First-principles data

## Bi3InSe6 (space group P21/m)
r2SCAN+rVV10 results
mean Bi Bader volume: 24.9 Å3
mean In Bader volume: 16.8 Å3
mean Se Bader volume: 32.2 Å3

## Rh5Ga6 (space group Immm)
r²SCAN results
dimensionless electron–phonon coupling (EPC) strength λ: 0.31
share of the total EPC constant due to the three lowest-frequency phonon branches: 23 %
critical temperature for superconductivity: 0.00 K
Tc (anisotropic): 0.00 K
electronic specific heat coefficient γ including electron-phonon enhancement: 9.9 mJ/(K² mol of formula units)
DOS at EF summed over both spin channels: 0.29 per eV per atom

## Hf1 S4 Sn1 (space group Pmc2₁), 2D form, 2 layers
r2SCAN+D3(BJ) results
cleavage energy: 0.31 J/m2

## Rb2NaGdH6 (space group Fm-3m)
r2SCAN+U ΔSCF, scaled to measurement results
estimated lowest 4f→5d absorption energy of Ce³⁺: 2.10 eV